Simulation summary

* Cd5OS4 (I-4m2): r²SCAN electron effective mass 0.14 m_e
* BaIn2PbO6 (R-3): r²SCAN electron effective mass 0.37 m_e
* Ba2PbTiO6 (#225): vdW-DF-C09 electron effective mass 0.35 m_e
* AsAt3 (#148): rev-vdW-DF2 (remark: doubtful) electron effective mass 0.28 m_e
* CsKPbCl6 (#149): r²SCAN+rVV10 electron effective mass 2.30 m_e
* stannite-type Cu2CoSnS4: r²SCAN electron effective mass 1.80 m_e
* K2HfSnS4 (#10): r²SCAN+rVV10 electron effective mass 0.66 m_e
* Sr2HgSbP (#36): r²SCAN+rVV10 electron effective mass 0.13 m_e
* CsAl(SeO4)2 (P-3): r²SCAN electron effective mass 0.66 m_e
* RbK2MnS4 (#121): r²SCAN+rVV10 electron effective mass 3.20 m_e
* K3ScNp2O9 (#164): r²SCAN electron effective mass 4.70 m_e
* NH4V(NH3)O(PO4) (#4): r²SCAN+U+rVV10 electron effective mass 34.00 m_e